We ran rev-vdW-DF2 on w-BN (P63mc) and found that its lowest optical phonon at the zone centre (negative if imaginary) is 470.4 cm⁻¹, its mean lattice thermal conductivity at 300 K is 655.7 W/(m K), its lattice thermal conductivity across the c axis at 300 K is 670.9 W/(m K), its lattice thermal conductivity along the c axis at 300 K is 625.3 W/(m K) and its mean lattice thermal conductivity at 300 K with a single isotope of each element is 1231 W/(m K). In experiments on BN (cubic, F-43m), the thermal conductivity is 6 W/(cm K) (300 K). In experiments on BN (h-BN, P63/mmc), the thermal conductivity is 602 W/(m K) (in the basal plane, 298 K, trilayer, uncertainty 247). In experiments on BN (hexagonal (α-BN), P63/mmc), the thermal conductivity is 2.9 W/(m K) (along c).